At the r2SCAN level, Cu6P3Sr2 in P-62m, no. 189 shows a formation energy from the elements of -0.5 eV atom⁻¹.

At the r2SCAN+rVV10 level, the Cl5Cs3Hg (011) surface in Pnma, no. 62 (terminated by Cl over Cl and Cs) shows a specific surface energy of 0.3 J/m^2.